According to vdW-DF2, PdCuGa₂ (Fm3̄m, cubic) has a lowest optical-branch frequency at the BZ center (negative for an imaginary mode) of 62.96 cm-1.
At the r²SCAN level, NbVNi₆ (Pmm2, orthorhombic) (remark: metallic, and in good metals electrons carry most of the heat) shows a bulk modulus divided by modulus of rigidity of 2.75, a longitudinal elastic wave velocity (v_l) of 6.22 km/s, a transverse acoustic velocity of 3.08 km/s, an average speed of sound of 3.46 km/s, a Θ_D of 456 K and an amorphous limit of the lattice thermal conductivity of 1.4 W/mK.
According to GGA-PBEsol, Pd7Ag (Fm-3m) has a Poisson's ratio (Voigt–Reuss–Hill average) of 0.369, a polycrystalline longitudinal elastic wave velocity v_l of 4.698 km/s, a transverse acoustic velocity v_T in polycrystalline form of 2.141 km/s and a θ_D^el of 292.8 K.
According to r²SCAN, KBe2AlF8 (R-3m) has a V_zz at the K nucleus of 3.02 ×10²¹ V/m², an asymmetry parameter η of the K EFG tensor of 0.00, a size of the K NMR quadrupolar coupling C_Q of 4.41 MHz, a highest zero-field quadrupole resonance frequency of the K nuclei of 2.20 MHz, a V_zz at the Be nucleus of -0.47 ×10²¹ V/m² and an asymmetry parameter η of the Be EFG tensor of 0.00.
According to r2SCAN and HSE06, Ba2NbF8 (Cm) has a clamped-ion dielectric permittivity ε(∞) of 2.45, an ionic dielectric constant ε_ion of 7.40, a refraction index of 1.57, an optical birefringence of 0.023, a below-gap reflectance of 0.049 and an electronic part of the polarisability (α_el) of 13.2 Å³ per formula unit.
At the r²SCAN level, YPb₃ (Pm3̄m, cubic) shows a L* value of 87, a CIELAB red-green coordinate a* of 1, a yellowness (b*) of 2 and a C* of 3.
According to v2-sregTM, Ti5Pt (Cmmm) has a mean density of states in a window of roughly ±0.2 eV centred on E_F of 1.246 states/eV per atom.
According to r²SCAN, Ho(OH)₂Cl (P2₁/m, monoclinic) has a hole polaron coupling constant α of 4.6 and a Frohlich parameter (electron) of 3.5.
At the r²SCAN level, MgAg8Sn2 (C2/m) shows a formation energy per atom of -0.01 eV atom⁻¹.
Experiment gives Cu3Si (phase not stated) a resistivity of 53 μΩ cm (film, 293 K). According to r²SCAN, Cu3Si (P63/mmc) has a ρ(300 K) of 6.1 micro-ohm cm.
According to HSE06+BSE, BaNb₂O₆ (C2/m, monoclinic) has an electron–hole binding energy of the lowest direct excitonic state of 1.206 eV, a lowest optically allowed excitonic transition energy of 4.492 eV and a refractive index n at 589 nm with electron-hole interaction of 2.052.
At the r²SCAN level, Ti-site Hf (Hf_Ti) in TiFe₃C (Pm3̄m, cubic) (site fraction 1/8) shows a substitutional energy of -0.03 eV.
At the GGA-PBEsol level, ordered Cs₀.₅Rb₀.₅AgBr₀.₅Cl₁.₅ (Cm, monoclinic) shows a static relative permittivity of 7.2.
According to r2SCAN+U+rVV10, Co2HfSnO6 (P21/c) has a net spin moment of 0.00 μ_B/atom.
According to HISS, the (11-20) surface of ZnAlAsS (R3m) (3.9 Å film) has a surface electron affinity (EA) of 2.92 eV.
At the SevenNet-0 (machine-learned potential) level, VMoGe₄ (Cmmm, orthorhombic) shows a lowest optical-branch frequency at the BZ center (negative for an imaginary mode) of -78.11 cm-1.
At the r2SCAN+rVV10 level, K₂CaYbSb₂ (P4̄m2, tetragonal) shows a formation energy per atom of -0.94 eV atom⁻¹.
According to r2SCAN with spin–orbit coupling, Cs₂Rb₂Sb₂O₅ (Cm, monoclinic) has a valence-band spin splitting of 0.00 meV, a conduction-band spin splitting of 15 meV and a CB spin-splitting coefficient α of 0.15 eV Å.
According to DD-r2SCANH, ordered Sr₀.₅Ca₀.₅Mg₂O₃ (C2/m, monoclinic) has a calculated bandgap energy of 6.43 eV.
According to DD-RSH-CAM, a Fe interstitial (Feᵢ) in cubic Sc₂O₃ (Ia3̄, cubic) (remark: further charges may be stable) has a 0–0 transition energy for electron capture starting from charge state +3 of 4.70 eV and a mean energy of the phonons coupled to electron capture by a center of charge +3 of 76 meV.
Experimentally, GaAs (F-43m) has a band gap of 1.43 eV (bulk). According to HSE, GaAs (P4₂/mnm, tetragonal) has a calculated bandgap energy of 1.36 eV.
At the r2SCAN+U level, TiGeF₆ (Fm3̄m, cubic) shows an atomic volume of 17.2 A^3/atom.
According to r2SCAN with spin–orbit coupling, Cs₆AuH₃F₂ (C2/m, monoclinic) has a valence-band spin splitting of 0.00 meV, a spin-splitting parameter α of the valence band of 0.00 eV Å, a conduction-band spin splitting of 0.00 meV and a CB spin-splitting coefficient α of 0.00 eV Å.
At the r2SCAN+D4 level, dimorphite (As₄S₃) shows a C33 of 14.1 GPa, a C44 of 7.8 GPa and a C66 of 7.3 GPa.